DFT results

| formula | space group | case | method | remark | result |
|---|---|---|---|---|---|
| Ir4Sb4TeSe3 | R3 | - | HSE | - | density 11.02 g/cm3; average nearest-neighbor distance ⟨d_NN⟩ 2.582 Å; lattice constant a 8.873 Å; lattice constant c 10.74 Å; mean distance d_avg of the 4 nearest atoms from the Sb site 2.624 Å |
| Ru4SrSb12 | Im-3, No. 204 | - | r²SCAN | - | Sr 4d contribution to N(E_F) in states per eV per Sr atom 0.088; Ru 4d contribution to N(E_F) in states per eV per Ru atom 0.71; Sb 5s contribution to N(E_F) in states per eV per Sb atom 0.008; Sb 5p contribution to N(E_F) in states per eV per Sb atom 0.34 |
| Al2SeS2 | I41md, No. 109 | - | r2SCAN and r2SCAN+rVV10 | - | static relative permittivity 7 |
| Nb3Fe7CoAl | P3m1 | - | r²SCAN | - | net magnetization 1.4 μB/atom |
| wurtzite magnesium selenide | P63mc, No. 186 | ε_biax = +3.6% in the (11-20) plane | GGA-PBEsol | without LO-TO splitting | ω_max(Γ) 281 1/cm |
| La2CoCu | P4/mmm | - | r²SCAN | - | optical absorption per unit volume of a small spherical particle in water between 400 and 700 nm 14 μm²/μm³; optical absorption per unit volume of a small spherical particle in water between 700 and 1350 nm 7.0 μm²/μm³ |
| Al3Ti2Hf2 | P6/mmm, No. 191 | - | HSE | - | frequency of the lowest Γ-point optical mode (negative values denote imaginary frequencies) 116.4 1/cm |
| Ca3Te2Se | Immm, No. 71 | holes | r2SCAN with spin–orbit coupling | - | Seebeck coefficient S at T = 600 K and doping concentration 1e+18 cm⁻³ 507 μV/K; Seebeck coefficient S at T = 600 K and doping concentration 1e+19 cm⁻³ 314 μV/K; Seebeck coefficient S at T = 600 K and doping concentration 1e+20 cm⁻³ 156 μV/K; Seebeck coefficient S at T = 600 K and doping concentration 1e+21 cm⁻³ 54 μV/K |
| CuLa3O6 | Cmc21, No. 36 | - | r2SCAN shifted to the HSE06 gap | - | index of refraction for a-polarized light (589 nm) 2.23; index of refraction along b at a wavelength of 589 nm 2.23; n_c(589 nm) 2.42 |
| PtSr2Ge | P21/m, No. 11 | - | HSE | - | calculated electronic band gap E_g with SOC included 0.00 eV |
| SnAlAgS4 | I-4, No. 82 | - | r²SCAN | - | ΔE_f -0.7 eV per atom |
| SnCu3P7 | P21/m, No. 11 | - | r2SCAN shifted to the HSE06 gap | - | calculated absorption onset relative to the band gap 0.41 eV; direct absorption edge (α = 10 μm⁻¹) 1.90 eV; α_direct at λ = 589 nm 31 per μm; ideal solar cell efficiency for a 0.5 μm thick absorber with direct absorption only 21.9 % |
| Ag2Pd5Cr | I4/mmm, No. 139 | - | r2SCAN with spin–orbit coupling | - | magnetic anisotropy energy density -0.76 MJ/m³; anisotropy energy E_ani -0.58 meV per magnetic atom |
| Zn2CuIr | P4/mmm, No. 123 | - | r²SCAN | - | ΔE_f -0.2 eV per atom |
| MgZnSeS | P3m1 | - | r2SCAN with spin–orbit coupling | - | spin-orbit split-off energy 0.27 eV; valence-band spin splitting 0.00 meV; CB spin splitting 0.00 meV |
| AgYOSe | P4/nmm, No. 129 | - | r²SCAN | - | elastic tensor component C11 164 GPa; elastic tensor component C12 63.4 GPa; elastic tensor component C13 50.8 GPa; elastic tensor component C33 112 GPa; elastic tensor component C44 25.9 GPa; elastic tensor component C66 59.8 GPa |
| PbCoMn2 | F-43m, No. 216 | lattice fixed to that of Mn2CoGe | GGA-PBEsol | - | C12 388.1 GPa; C44 162.5 GPa; maximum local spin moment 2.513 Bohr magnetons; isotropic Poisson ratio (VRH) 0.418 |
| GaPdBa2 | R3m, No. 160 | - | r2SCAN+rVV10 | - | magnetisation μ_0M 0.058 T; spin polarization at E_F -43 % |
| Ga2InY5 | Fmmm, No. 69 | Tl_In, on 1 of 4 sublattice sites | r2SCAN+SOC | - | substitution energy E_sub 0.1 eV |
| Ge/ZnTe0.25S0.75 heterostructure grown on GaAs(110) | - | - | HSE06 with spin–orbit coupling | - | valence band offset ΔE_v (positive if lower in ZnTe0.25S0.75) 1.342 eV; calculated energy gap of Ge 0.711 eV; calculated energy gap of ZnTe0.25S0.75 2.095 eV |
| Ir3MgSr2Sb4 | P-4m2, No. 115 | Sb_Ir^× (4-fold site), supercell of 30 atoms | GGA-PBEsol | - | average DOS within approximately ±0.4 eV of the Fermi level 0.394 states/eV per atom |
| BiCoHf3 | P21/m, No. 11 | - | PET-OMat-S (machine-learned potential) | - | frequency of the lowest Γ-point optical mode (negative values denote imaginary frequencies) 48.52 1/cm |
| LaIn0.75Al0.25O3/CaHfO3 heterostructure grown on CaHfO3(001) | - | - | a dielectric-dependent hybrid with spin–orbit coupling | this method failed a lab check: barrier for electrons | conduction band offset ΔE_c (positive if lower in LaIn0.75Al0.25O3) 0.613 eV |
| CrSe3 | P21/m, No. 11 | - | r2SCAN+rVV10 | - | average Bader volume of Cr 10.5 Å3; average Bader volume of Se 26.8 Å3 |